Simulation summary

We ran DFT-r2SCAN on the (10-11) facet of CaZn5 [#191] (top layer a half-occupied layer of Zn, then Zn and CaZn2) and found that its work function is 4.13 eV.
We ran r²SCAN+rVV10 on AsSe5 [#8] and found that its unscreened plasma frequency is 2.88 eV, its root mean square (RMS) electron velocity on the Fermi surface is 5.79 ×10⁵ m/s, its interconnect figure of merit ρλ is 36.1 ×10⁻¹⁶ Ω m², its smallest principal plasma frequency is 1.20 eV, its highest plasma frequency ωp in any direction is 4.07 eV and its product of bulk resistivity and mean free path (ρ0λ) along the optimal axis is 18.1 ×10⁻¹⁶ Ω m².
When Mg2SnSiO6 [#146] is calculated with vdW-DF2, the modulus of rigidity (Hill average) is 83.61 GPa, the E_Hill is 210.9 GPa, the largest normal-mode wavenumber at the simulation cell's Brillouin-zone center is 654.7 cm-1, the alloy formation enthalpy from the R-3 parent compounds MgSiO3 and MgSnO3 is 38.54 meV atom⁻¹, the νH is 0.261 and the longitudinal wave speed cL in a polycrystal is 7.538 km s⁻¹.
When the Li-Sn pair (Li_{Zn}–Sn_{Zn}) in wurtzite zinc monoxide is calculated with PBE0 (remark: Li_Zn probably holds its hole too weakly here), the binding energy for Li_{Zn}[-1] + Sn_{Zn}[+2] → (Li_{Zn}-Sn_{Zn})[+1] (positive = bound) is 1.11 eV.
We ran DFT-r2SCAN on Hf2TiRu3 [#123] and found that its unscreened free-carrier plasma energy ħω_p is 4.27 eV, its lowest-energy plasmon is 12.65 eV, its fraction of incident sunlight absorbed by an opaque specimen is 46 %, its daylight transmittance of a 10 nm film is 15 %, its hyperbolic bandwidth is 0.00 eV and its mean imaginary dielectric constant ε₂ due to interband transitions at wavelengths of 800 to 2500 nm is 23.
When Y2Sc3Sb2 [C2/m] is calculated with r²SCAN+rVV10, the electronic density of states at the Fermi level N(EF) is 0.58 per eV per atom.
When a (001) film of La5P4As (~11 Å slab cut parallel to {110} of the cubic parent structure, with Ce occupying the outermost La sites) is calculated with DFT-r2SCAN, the magnetic moment is 0.20 μB per atom.
When TiTaSbO6 [P-1] is calculated with DFT-r2SCAN, the main component Vzz of the EFG tensor at Ti is -1.56 ×10²¹ V/m², the titanium electric field gradient (EFG) asymmetry parameter is 0.74, the modulus of the titanium nuclear quadrupole coupling e²Qq/h is 9.33 MHz, the max. NQR freq. (Ti) is 1.88 MHz, the main component Vzz of the EFG tensor at Ta is -10.6 ×10²¹ V/m² and the tantalum electric field gradient (EFG) asymmetry parameter is 0.34.
When cubic double perovskite barium zinc tungstate is calculated with r²SCAN0, the magnetic moment is 0.00 μB per atom.
When LaIrSb [#157] is calculated with DFT-r2SCAN, the electronic DOS in a window of about ±0.4 eV centered on the Fermi energy is 0.518 states/eV per atom.
When BeZn2STe2 [#186] (+3% (11-20) biaxial strain) is calculated with DFT-r2SCAN, the lowest zone-center optical phonon frequency (negative if imaginary) is 30.83 cm-1.
We ran DFT-r2SCAN on LaZrSn [#129] and found that its R at λ = 450 nm is 45 %, its R at λ = 550 nm is 50 %, its R at λ = 633 nm is 47 % and its R at λ = 650 nm is 47 %.
We ran r²SCAN+SOC on thallium indium sulfide (TlInS2) [#166] (remark: The undoped crystal's own electrons and holes change the coefficient by 10 μV/K or more up to 10¹⁸ per cm³ at 900 K, and the second set's often at heavier doping and lower temperature too. Those values hang on the gap, and on giving electrons and holes the same relaxation time. r2SCAN usually makes a gap too narrow. HSE06 gives these bands a gap of 1.21 eV) and found that its thermoelectric power of the undoped crystal parallel to the a axis at 600 K is -590 μV K⁻¹, its thermoelectric power of the undoped crystal parallel to the a axis at 900 K is -387 μV K⁻¹, its c-axis Seebeck coefficient αc (undoped, T = 600 K) is 108 μV K⁻¹ and its c-axis Seebeck coefficient αc (undoped, T = 900 K) is 61 μV K⁻¹.
When PtPd2Mg [P4/mmm] is calculated with DFT (LDA), the electronic DOS in a window of about ±0.2 eV centered on the Fermi energy is 0.943 states/eV per atom and the ⟨vF⟩ is 3.618 10⁵ m/s.
We ran a learned potential, harmonic, on a structure that the potential relaxed and DFT didn't on zinc pyrovanadate (Zn2V2O7) [#2] and found that its wavenumber of the lowest-lying q = 0 optical phonon computed with an ML potential (negative for an unstable mode) is 85 cm-1, its highest Γ-point phonon frequency without LO-TO splitting (machine-learning potential) is 981 cm-1, its lowest phonon frequency at cell-doubling wavevectors from a machine-learning potential (negative if imaginary) is 58 cm-1, its imaginary soft-mode frequency from an ML potential (most negative value, 0 if none) is 0 cm-1, its highest phonon wavenumber calculated with a machine-learning force field is 1021 cm-1 and its mean phonon frequency ⟨ω⟩ (MLIP) is 384 cm-1.
We ran DFT-PBEsol on K2HgSnS4 [C2] and found that its electron band mass is 0.33 m₀.